According to r2SCAN, Ca2Ni3PdP4 [P-4m2] has a Drude plasma energy ħΩ_p of 3.71 eV, an rms Fermi velocity ⟨v_F²⟩^(1/2) of 3.69 ×10⁵ m/s, a product of resistivity and mean free path of 15.4 ×10⁻¹⁶ Ω m², an ω_p,min of 2.90 eV, a largest principal value of ω_p of 4.05 eV and a ρλ along the most favorable axis of 13.2 ×10⁻¹⁶ Ω m². At the r2SCAN level, Fr2NaCdF6 [Fm-3m] shows a Drude plasma energy ħΩ_p of 0.68 eV, an rms Fermi velocity ⟨v_F²⟩^(1/2) of 0.64 ×10⁵ m/s, a product of resistivity and mean free path of 79.7 ×10⁻¹⁶ Ω m² and a spin polarization P of the electric current of -100 %. According to r2SCAN, La10Ge3Bi3 [P-62m] has a Drude plasma energy ħΩ_p of 1.79 eV, an rms Fermi velocity ⟨v_F²⟩^(1/2) of 2.52 ×10⁵ m/s, a product of resistivity and mean free path of 44.4 ×10⁻¹⁶ Ω m², an ω_p,min of 1.56 eV, a largest principal value of ω_p of 2.18 eV and a ρλ along the most favorable axis of 32.3 ×10⁻¹⁶ Ω m². According to r2SCAN, Hf3Ti2Ge3 [P63/mcm] has a Drude plasma energy ħΩ_p of 2.57 eV, an rms Fermi velocity ⟨v_F²⟩^(1/2) of 3.27 ×10⁵ m/s, a product of resistivity and mean free path of 25.5 ×10⁻¹⁶ Ω m², an ω_p,min of 2.36 eV, a largest principal value of ω_p of 2.94 eV and a ρλ along the most favorable axis of 18.9 ×10⁻¹⁶ Ω m². At the r2SCAN level, Hf2VZn [P4/mmm] shows a Drude plasma energy ħΩ_p of 2.01 eV, an rms Fermi velocity ⟨v_F²⟩^(1/2) of 2.94 ×10⁵ m/s, a product of resistivity and mean free path of 39.8 ×10⁻¹⁶ Ω m², an ω_p,min of 1.77 eV, a largest principal value of ω_p of 2.12 eV and a ρλ along the most favorable axis of 37.8 ×10⁻¹⁶ Ω m². According to r2SCAN, Y2Pd2Sn [Cmmm] has a Drude plasma energy ħΩ_p of 4.50 eV, an rms Fermi velocity ⟨v_F²⟩^(1/2) of 6.30 ×10⁵ m/s, a product of resistivity and mean free path of 16.4 ×10⁻¹⁶ Ω m², an ω_p,min of 3.18 eV, a largest principal value of ω_p of 5.26 eV and a ρλ along the most favorable axis of 13.3 ×10⁻¹⁶ Ω m². At the r2SCAN level, GaGe2Si [I-42d] shows a Drude plasma energy ħΩ_p of 4.69 eV, an rms Fermi velocity ⟨v_F²⟩^(1/2) of 6.06 ×10⁵ m/s, a product of resistivity and mean free path of 15.7 ×10⁻¹⁶ Ω m², an ω_p,min of 4.54 eV, a largest principal value of ω_p of 4.99 eV and a ρλ along the most favorable axis of 14.5 ×10⁻¹⁶ Ω m². According to r2SCAN, Ti6Fe5Ga [Immm] has a Drude plasma energy ħΩ_p of 3.76 eV, an rms Fermi velocity ⟨v_F²⟩^(1/2) of 3.62 ×10⁵ m/s, a product of resistivity and mean free path of 14.1 ×10⁻¹⁶ Ω m², an ω_p,min of 3.17 eV, a largest principal value of ω_p of 4.13 eV and a ρλ along the most favorable axis of 12.1 ×10⁻¹⁶ Ω m². According to r2SCAN, Mg2Ni6N [Fm-3m] has a Drude plasma energy ħΩ_p of 2.50 eV, an rms Fermi velocity ⟨v_F²⟩^(1/2) of 2.07 ×10⁵ m/s, a product of resistivity and mean free path of 24.3 ×10⁻¹⁶ Ω m² and a spin polarization P of the electric current of 44 %. At the r2SCAN level, Ti6ON2 [P-31m] shows a Drude plasma energy ħΩ_p of 3.04 eV, an rms Fermi velocity ⟨v_F²⟩^(1/2) of 2.61 ×10⁵ m/s, a product of resistivity and mean free path of 15.8 ×10⁻¹⁶ Ω m², an ω_p,min of 2.68 eV, a largest principal value of ω_p of 3.64 eV and a ρλ along the most favorable axis of 10.8 ×10⁻¹⁶ Ω m². According to r2SCAN, La3Rh4Ga4 [C2/m] has a Drude plasma energy ħΩ_p of 2.92 eV, an rms Fermi velocity ⟨v_F²⟩^(1/2) of 3.24 ×10⁵ m/s, a product of resistivity and mean free path of 20.7 ×10⁻¹⁶ Ω m², an ω_p,min of 2.85 eV, a largest principal value of ω_p of 2.96 eV and a ρλ along the most favorable axis of 17.7 ×10⁻¹⁶ Ω m². At the r2SCAN level, NbAgAu [P4/nmm] shows a Drude plasma energy ħΩ_p of 5.02 eV, an rms Fermi velocity ⟨v_F²⟩^(1/2) of 6.92 ×10⁵ m/s, a product of resistivity and mean free path of 14.6 ×10⁻¹⁶ Ω m², an ω_p,min of 4.04 eV, a largest principal value of ω_p of 5.45 eV and a ρλ along the most favorable axis of 12.5 ×10⁻¹⁶ Ω m². According to r2SCAN, MgZrPtGa [F-43m] has a Drude plasma energy ħΩ_p of 5.13 eV, an rms Fermi velocity ⟨v_F²⟩^(1/2) of 7.17 ×10⁵ m/s and a product of resistivity and mean free path of 13.6 ×10⁻¹⁶ Ω m². At the r2SCAN level, CaPtAl5 [P4/mmm] shows a Drude plasma energy ħΩ_p of 5.02 eV, an rms Fermi velocity ⟨v_F²⟩^(1/2) of 8.52 ×10⁵ m/s, a product of resistivity and mean free path of 17.3 ×10⁻¹⁶ Ω m², an ω_p,min of 3.81 eV, a largest principal value of ω_p of 5.53 eV and a ρλ along the most favorable axis of 14.6 ×10⁻¹⁶ Ω m². At the r2SCAN level, Cu3AuZn3 [P-1] shows a Drude plasma energy ħΩ_p of 6.82 eV, an rms Fermi velocity ⟨v_F²⟩^(1/2) of 9.28 ×10⁵ m/s, a product of resistivity and mean free path of 10.5 ×10⁻¹⁶ Ω m², an ω_p,min of 6.18 eV, a largest principal value of ω_p of 7.66 eV and a ρλ along the most favorable axis of 8.87 ×10⁻¹⁶ Ω m². At the r2SCAN level, Cu2NiSn [Pmmn] shows a Drude plasma energy ħΩ_p of 6.22 eV, an rms Fermi velocity ⟨v_F²⟩^(1/2) of 7.12 ×10⁵ m/s, a product of resistivity and mean free path of 9.56 ×10⁻¹⁶ Ω m², an ω_p,min of 5.59 eV, a largest principal value of ω_p of 7.32 eV and a ρλ along the most favorable axis of 7.09 ×10⁻¹⁶ Ω m².